Simulation summary

Crystal; Space group; Case; Method; Remark; Cleavage energy Ecl [J m⁻²]
Nb2ZrTe6; C2/m, #12; two-dimensional (2D) nanosheet, layer count 1; r2SCAN+D3(BJ); doubtful: the reference from which the result counts may be unsound; 0.38